Calculated properties

When Na2PtIr2Se6 (space group C2/m, monoclinic) is calculated with r2SCAN, the avg. Bader charge (Na) is 0.86 e, the avg. Bader charge (Pt) is 0.19 e, the avg. Bader charge (Ir) is 0.28 e and the avg. Bader charge (Se) is -0.41 e.

We ran r2SCAN on Ca5Pb3 (space group P63/mcm) and found that its avg. Bader charge (Ca) is 1.33 e and its avg. Bader charge (Pb) is -2.22 e.

We ran r2SCAN+rVV10 on KAg3ZrS4 (space group P-43m, cubic) and found that its avg. Bader charge (K) is 0.84 e, its avg. Bader charge (Ag) is 0.35 e, its avg. Bader charge (Zr) is 1.98 e and its avg. Bader charge (S) is -0.97 e.

When NiZn2 (space group Cmcm) is calculated with r2SCAN, the avg. Bader charge (Ni) is -0.30 e and the avg. Bader charge (Zn) is 0.15 e.

When Sr2NiRhO5 (space group Cc, monoclinic) is calculated with r2SCAN+U, the avg. Bader charge (Sr) is 1.59 e, the avg. Bader charge (Ni) is 1.27 e, the avg. Bader charge (Rh) is 1.45 e and the avg. Bader charge (O) is -1.18 e.

We ran r2SCAN+rVV10 on RbIrH2Cl8 (space group P-1, triclinic) and found that its avg. Bader charge (Rb) is 0.89 e, its avg. Bader charge (Ir) is 1.39 e, its avg. Bader charge (H) is 0.38 e and its avg. Bader charge (Cl) is -0.38 e.

When Sc4Mg3Pt (space group P4/mmm, tetragonal) is calculated with r2SCAN, the avg. Bader charge (Sc) is 1.12 e, the avg. Bader charge (Mg) is -0.63 e and the avg. Bader charge (Pt) is -2.59 e.

We ran r2SCAN on Ga6Cr4Se15 (space group Cm) and found that its avg. Bader charge (Ga) is 1.08 e, its avg. Bader charge (Cr) is 1.27 e and its avg. Bader charge (Se) is -0.77 e.